La2CoO4 (Cmce) by MACE-MPA-0 (machine-learned potential) → unit cell volume (28 atoms) 393.2 Å³, volume per atom 14.04 Å³
SnGe₁₁ (P3m1) by GGA-PBE → conventional cell volume 298.9 Å³, number of formula units Z 1, volume per atom 24.91 Å³